DFT results

| Crystal | Symmetry | Theory | Result |
|---|---|---|---|
| cubic gallium monophosphide | - | DFT (PBE) | net magnetic moment 0.00 μB per formula unit |
| cadmium manganese plutonium oxide Cd$_2$MnPuO$_6$ | R$\bar{3}$, No. 148 | r2SCAN+U | M$_{tot}$ per f.u. 7.0 μB |